Calculated properties

[r²SCAN] MgCr5S8 (I-4m2): energy above the hull (EAH) = 19 meV per atom, cohesive energy E_c = 4.17 eV/atom, density = 3.48 g/cm³
[r2SCAN+rVV10] C3H6K2N10O4 (No. 2): energy above the hull (EAH) = 297 meV per atom, cohesive energy E_c = 4.35 eV/atom, density = 1.99 g/cm³